First-principles data

ZnWO4 (P-43m, no. 215) was studied in HSE06, where its calculated E_gap equals 6.01 eV.

Within r²SCAN+rVV10, P63/mmc Tc(10-11) on Pm-3m LaAlO3(110) (remark: this method failed a lab check: work of separation) is found to have a work of separation of 1.89 J/m2.

Zr2MoIn (Fm-3m, no. 225) was studied in r2SCAN, where its bulk modulus B equals 135 GPa.

Sn7C7Si2 (P3m1, no. 156) was studied in PBEsol, where its E_form equals 1.04 eV/atom.